Calculated properties

Compound; Space group; Method; Density [g/cm^3]; Electronic density of states at the Fermi level N(EF) [per eV per atom]
CaCd2In; P4/mmm, tetragonal; PBEsol; 6.59; 0.53